First-principles data

β-TaON (P21/c) was studied in r²SCAN, where its electronic permittivity by r2SCAN equals 7.90.
Within PBEsol, BaAgTeF (P4/nmm) is found to have a bulk modulus of 49 GPa.
half-Heusler LiAlSi (-1% biaxial strain in the (110) plane) was studied in HSE06, where its calculated smallest direct gap equals 2.193 eV.
Li2YF5 (Pmmn) was studied in LDA, where its formation energy equals -3.75 eV/atom.